{"formula": "Mg3Ta6O11", "sg": "P-3m1", "case": "(0001) surface, ending in Mg over Mg and 3 O, from the bulk band edges", "xc": "r2SCAN meta-GGA", "surface ionization potential [eV]": 3.84}
{"formula": "ZnS2", "sg": "Pa-3", "case": "(100) surface", "xc": "r2SCAN meta-GGA", "surface ionization potential [eV]": 5.37}
{"formula": "johannsenite (CaMnO₆Si₂)", "case": "(110) face, top layer O, then Mn, from the bulk band edges", "xc": "HSE06 hybrid DFT", "surface ionization potential [eV]": 6.57}
{"formula": "InGaSe2", "case": "sheet, two layers, turned 180°, Se over a hollow", "xc": "HSE06+D3(BJ)", "remark": "doubtful", "ionization potential [eV]": 5.83}
{"formula": "silver(I) selenate (Ag₂SeO₄)", "sg": "Fddd", "case": "(001) face, top layer 2 O, then Ag₂Se, from the bulk band edges", "xc": "HSE06 hybrid DFT", "surface ionization potential [eV]": 7.54}
{"formula": "double perovskite Ba2MnMoO6", "sg": "Fm-3m", "case": "(110) surface", "xc": "r2SCAN+U", "surface ionization potential [eV]": 4.71}
{"formula": "SSb₄SeTe₄", "case": "nanosheet, -2% uniaxial strain along the shortest lattice vector", "xc": "HSE06@PBE", "remark": "doubtful", "ionization potential [eV]": 5.02}
{"formula": "Al₄InS₇(100) surface", "sg": "Pmn2₁", "case": "top layer AlS₂, then AlS, from the bulk band edges", "xc": "HSE06 hybrid DFT", "surface ionization potential [eV]": 6.49}
{"formula": "F₅Mn(021) surface", "sg": "P2₁", "case": "top layer F, then half a layer of F, F, F (out of MnF), half a layer of F, Mn, half a layer of F, F, MnF₃ (out of MnF₄) and F, from the bulk band edges", "xc": "r2SCAN+rVV10", "remark": "The electron affinity lies outside the usual range, so it may be wrong", "surface ionization potential [eV]": 9.62}
{"formula": "BaF₅Y(110) surface", "sg": "C2/c", "case": "top layer F, then Ba, from the bulk band edges", "xc": "r2SCAN meta-GGA", "surface ionization potential [eV]": 7.83}
{"formula": "H₆MgSr₂(01-11) surface", "sg": "P-3m1", "case": "top layer 2 H, then H, from the bulk band edges", "xc": "r2SCAN meta-GGA", "surface ionization potential [eV]": 5.04}
{"formula": "barium divanadate (Ba₂V₂O₇)", "sg": "P-1", "case": "(001) face, top layer O, then O and BaO₂, from the bulk band edges", "xc": "HSE06 hybrid DFT", "surface ionization potential [eV]": 6.93}
{"formula": "Cl₅Cs₃Hg(001) surface", "sg": "Pnma", "case": "top layer Cl, then Cs, from the bulk band edges", "xc": "r2SCAN+rVV10", "surface ionization potential [eV]": 6.50}
{"formula": "Ba2HgS3", "sg": "Pnma", "case": "(001) surface, ending in Ba over S, from the bulk band edges", "xc": "r2SCAN+rVV10", "surface ionization potential [eV]": 4.43}
{"formula": "kesterite-type copper magnesium tin selenide(001) surface", "case": "top layer Cu (out of CuSn), then 2 Se, from the bulk band edges", "xc": "r2SCAN meta-GGA", "surface ionization potential [eV]": 6.24}
{"formula": "La₃O₆V(110) surface", "sg": "Cmc2₁", "case": "top layer O, then La, O and V, from the bulk band edges", "xc": "HSE06 hybrid DFT", "surface ionization potential [eV]": 3.17}